DFT results

r2SCAN meta-GGA predicts that monoclinic BeIn4Se7 [C2] has a volume of the unit cell (Z = 2) of 661.7 Å³ and a volume per atom of 27.57 Å³.

DFT-LDA predicts that TiW4 [C2/m] has a conventional cell volume (10 atoms) of 153.4 Å³.

r2SCAN meta-GGA predicts that hexagonal TiAgIn [P63/mmc] has a cell volume V of 111.6 Å³, a number of atoms in the cell of 6 and a volume per atom of 18.60 Å³.

Stillinger-Weber (force field) predicts that tetragonal ordered Hg0.75Zn0.25Te [I-42m] has a volume of the unit cell of 516.8 Å³ and a number of atoms in the cell of 16.

r²SCAN+rVV10 predicts that monoclinic Sc4C2Br5 [C2/m] has a volume of the conventional unit cell of 466.2 Å³ and a number of formula units Z of 2.

PET-OMAD-S (machine-learned potential) gives orthorhombic BaGe [Cmcm] a unit cell volume (Z = 4) of 255.1 Å³.

OFR2 gives berndtite (SnS2) [P-3m1] a unit cell volume (Z = 1) of 70.62 Å³.

HSE06 hybrid DFT gives rhombohedral HgIn4As4S [R3m] a cell volume V (hexagonal axes) of 841.8 Å³ and a number of atoms in the cell of 30.